Computed values

ZrRu3C (space group Pm-3m) by r²SCAN → avg. Bader vol. (Zr) 12.5 Å3, avg. Bader vol. (Ru) 15.9 Å3, avg. Bader vol. (C) 7.5 Å3
Sr3Sb5 (space group P-1, triclinic) by r²SCAN+rVV10 → avg. Bader vol. (Sr) 21.0 Å3, avg. Bader vol. (Sb) 40.3 Å3
Sc(Se2O6)(SeO3) (space group Cc, monoclinic) by r²SCAN → avg. Bader vol. (Sc) 8.4 Å3, avg. Bader vol. (Se) 12.7 Å3, avg. Bader vol. (O) 16.4 Å3
Sr3OsN3 (space group P63/m, hexagonal) by r²SCAN → avg. Bader vol. (Sr) 19.9 Å3, avg. Bader vol. (Os) 22.5 Å3, avg. Bader vol. (N) 17.2 Å3
Sm3Ru2Ge2 (space group Pbcm, orthorhombic) by r²SCAN → avg. Bader vol. (Sm) 19.6 Å3, avg. Bader vol. (Ru) 22.6 Å3, avg. Bader vol. (Ge) 23.1 Å3
Hf2MoIr (space group Fm-3m, cubic) by r²SCAN → avg. Bader vol. (Hf) 13.1 Å3, avg. Bader vol. (Mo) 19.3 Å3, avg. Bader vol. (Ir) 24.3 Å3
Rh4Zn3Al (space group P4/mmm) by r²SCAN → avg. Bader vol. (Rh) 17.4 Å3, avg. Bader vol. (Zn) 10.5 Å3, avg. Bader vol. (Al) 4.9 Å3
Y6Rh2AuTe3 (space group C2/m, monoclinic) by r²SCAN+rVV10 → avg. Bader vol. (Y) 16.4 Å3, avg. Bader vol. (Rh) 33.1 Å3, avg. Bader vol. (Au) 34.9 Å3, avg. Bader vol. (Te) 40.2 Å3
C49 TiSi2 (space group Cmcm, orthorhombic) by r²SCAN → avg. Bader vol. (Ti) 9.8 Å3, avg. Bader vol. (Si) 16.4 Å3
Ca2Ag3Zn (space group Cm) by r²SCAN → avg. Bader vol. (Ca) 15.0 Å3, avg. Bader vol. (Ag) 27.6 Å3, avg. Bader vol. (Zn) 21.8 Å3
Na3AgO2 (space group Ibam) by r²SCAN → avg. Bader vol. (Na) 8.6 Å3, avg. Bader vol. (Ag) 23.7 Å3, avg. Bader vol. (O) 18.6 Å3
WFeB (space group Pnma, orthorhombic) by r²SCAN → avg. Bader vol. (W) 13.0 Å3, avg. Bader vol. (Fe) 9.5 Å3, avg. Bader vol. (B) 8.9 Å3
CdCN3H6I3 (space group Cc) by r²SCAN+rVV10 → avg. Bader vol. (Cd) 21.9 Å3, avg. Bader vol. (C) 4.5 Å3, avg. Bader vol. (N) 17.6 Å3, avg. Bader vol. (H) 3.7 Å3, avg. Bader vol. (I) 51.0 Å3
Ca4Bi2O (space group I4/mmm, tetragonal) by r²SCAN+rVV10 → avg. Bader vol. (Ca) 14.6 Å3, avg. Bader vol. (Bi) 53.8 Å3, avg. Bader vol. (O) 16.7 Å3
Zn5Ga (space group P4/mmm, tetragonal) by r²SCAN → avg. Bader vol. (Zn) 14.4 Å3, avg. Bader vol. (Ga) 16.9 Å3
Ir2AuB2 (space group I4/mmm, tetragonal) by r²SCAN → avg. Bader vol. (Ir) 16.3 Å3, avg. Bader vol. (Au) 17.7 Å3, avg. Bader vol. (B) 5.3 Å3
Y2PdIn (space group P4/mmm) by r²SCAN → avg. Bader vol. (Y) 16.9 Å3, avg. Bader vol. (Pd) 30.6 Å3, avg. Bader vol. (In) 31.9 Å3
Y2NiCu3 (space group Pmm2, orthorhombic) by r²SCAN → avg. Bader vol. (Y) 15.6 Å3, avg. Bader vol. (Ni) 19.1 Å3, avg. Bader vol. (Cu) 19.0 Å3
TiTa2VC4 (space group P2/m, monoclinic) by r²SCAN → avg. Bader vol. (Ti) 7.8 Å3, avg. Bader vol. (Ta) 10.4 Å3, avg. Bader vol. (V) 8.1 Å3, avg. Bader vol. (C) 11.6 Å3
Na2CuSe2 (space group Cmc21, orthorhombic) by r²SCAN → avg. Bader vol. (Na) 9.7 Å3, avg. Bader vol. (Cu) 15.1 Å3, avg. Bader vol. (Se) 38.4 Å3
ZrRuRhIn (space group F-43m) by r²SCAN → avg. Bader vol. (Zr) 12.7 Å3, avg. Bader vol. (Ru) 19.4 Å3, avg. Bader vol. (Rh) 19.2 Å3, avg. Bader vol. (In) 15.8 Å3
BiCuOS (space group P4/nmm) by r²SCAN → avg. Bader vol. (Bi) 18.3 Å3, avg. Bader vol. (Cu) 12.2 Å3, avg. Bader vol. (O) 12.1 Å3, avg. Bader vol. (S) 21.7 Å3
ordered Cd0.5Zn0.5S (space group P-4m2, tetragonal) by r²SCAN → avg. Bader vol. (Cd) 20.1 Å3, avg. Bader vol. (Zn) 13.6 Å3, avg. Bader vol. (S) 27.8 Å3
Mg2Ag5Ga4 (space group Immm) by r²SCAN → avg. Bader vol. (Mg) 8.0 Å3, avg. Bader vol. (Ag) 21.9 Å3, avg. Bader vol. (Ga) 20.0 Å3
Y3Ru2Ge7 (space group Cmmm, orthorhombic) by r²SCAN → avg. Bader vol. (Y) 15.8 Å3, avg. Bader vol. (Ru) 20.4 Å3, avg. Bader vol. (Ge) 20.8 Å3
C20H23N3O6S2 (space group P1) by r²SCAN+rVV10 → avg. Bader vol. (C) 10.6 Å3, avg. Bader vol. (H) 5.6 Å3, avg. Bader vol. (O) 17.4 Å3, avg. Bader vol. (N) 10.0 Å3, avg. Bader vol. (S) 16.4 Å3
BiCuSnS4 (space group Imma, orthorhombic) by r²SCAN → avg. Bader vol. (Bi) 20.8 Å3, avg. Bader vol. (Cu) 15.1 Å3, avg. Bader vol. (Sn) 15.8 Å3, avg. Bader vol. (S) 26.6 Å3
K2La2PaSe6 (space group C2/m, monoclinic) by r²SCAN+rVV10 → avg. Bader vol. (K) 22.5 Å3, avg. Bader vol. (La) 22.4 Å3, avg. Bader vol. (Pa) 21.6 Å3, avg. Bader vol. (Se) 41.8 Å3
Y3GaSe6 (space group Cmc21, orthorhombic) by r²SCAN+rVV10 → avg. Bader vol. (Y) 15.4 Å3, avg. Bader vol. (Ga) 14.8 Å3, avg. Bader vol. (Se) 32.8 Å3
C12H18N4O2 (space group C2/c, monoclinic) by r²SCAN+rVV10 → avg. Bader vol. (C) 8.5 Å3, avg. Bader vol. (H) 5.6 Å3, avg. Bader vol. (O) 16.3 Å3, avg. Bader vol. (N) 13.1 Å3
Zr6InBi (space group Amm2, orthorhombic) by r²SCAN → avg. Bader vol. (Zr) 20.3 Å3, avg. Bader vol. (In) 28.8 Å3, avg. Bader vol. (Bi) 31.6 Å3
CaPt2Ge2 (space group C2/m) by r²SCAN → avg. Bader vol. (Ca) 13.6 Å3, avg. Bader vol. (Pt) 23.4 Å3, avg. Bader vol. (Ge) 17.6 Å3